DFT results

## Ta$_{2}$Ru$_{3}$Pt$_{2}$ in C2/m
r²SCAN results
hull distance: 101 meV atom⁻¹
cohesive energy of the solid: 7.05 eV atom⁻¹
total density of states (TDOS) at E$_{F}$: 0.66 per eV per atom
γ$_{bare}$: 10.92 mJ/(mol K²)
volumetric mass density: 16.59 g cm⁻³
spin-orbit-corrected formation energy per atom: -0.453 eV atom⁻¹